PET-OMat-S (machine-learned potential) predicts that MnFePb2 (P4/mmm) (remark: doubtful: it relaxed to a cell whose proportions differ from the given one's by over 8%) has a volume of the unit cell of 84.47 Å³, a number of formula units Z of 1 and a volume per atom of 21.12 Å³.

PET-OMAD-S (machine-learned potential) predicts that rock-salt MgSe (Fm-3m) has a unit cell volume (Z = 4) of 161.6 Å³.

DFT-r2SCAN predicts that CGe2Si2 (Imm2, orthorhombic) has a unit cell volume of 339.4 Å³ and a number of atoms in the cell of 20.

mBEEF predicts that HfAuAl (Amm2) has a cell volume (6 atoms) of 105.1 Å³.